formula	space group	functional	result	measured
ordered CoGa0.5Al0.5	P4/mmm	PBEsol+DMFT	Sommerfeld parameter γ 2.924 mJ/(mol K²)	-
TiAl3Co2Cu4	Amm2	PBEsol+DMFT	Sommerfeld parameter γ 19.82 mJ/(mol K²)	-
CaLaCoCu	C2	PBEsol+DMFT	Sommerfeld parameter γ 9.212 mJ/(mol K²)	-
alpha-gallium oxide (Ga2O3)	R-3c	PBEsol	frequency of the lowest Γ-point optical mode (negative values denote imaginary frequencies) 150.9 cm⁻¹; directionally averaged linear coefficient of thermal expansion (CTE) at 300 K 7.008 ppm/K; thermodynamic Grüneisen parameter γ_th at 300 K 1.425; constant-pressure heat capacity at 300 K 94.95 J/(mol K); entropy at 298.15 K 84.20 J/(mol K)	linear thermal expansion coefficient 11 10⁻⁶/K (α (corundum), powder, along c); Ga2O3 (C2/m): standard entropy 20.23 cal/(mol K) (298 K); Ga2O3 (rhombic): heat capacity 92.1 J/(mol K) (298 K)